{"compound": "Mn₆GaAl", "space_group": "#123", "method": "r2SCAN", "Vzz at the Ga nucleus [×10²¹ V/m²]": -0.34, "asymmetry parameter of the electric field gradient at Ga": 0.00, "magnitude of CQ(Ga) [MHz]": 1.41, "highest NQR transition frequency for Ga [MHz]": 0.707, "Vzz at the Al nucleus [×10²¹ V/m²]": 1.01, "asymmetry parameter of the electric field gradient at Al": 0.00}